Simulation summary

RbKMgH4 (I4mm), (100) surface, 10.1 Å film by hybrid DFT (HSE06) → distance between the film's outermost nuclei 8.291 Å, shortest distance between two atoms 1.944 Å
CsGaH$_{4}$(1 0 0) (Pnma), film 4.9 angstroms in thickness by hybrid DFT (HSE06) (remark: doubtful: two programs disagree under PBEsol) → distance between the film's outermost nuclei 4.780 Å, shortest distance between two atoms 1.584 Å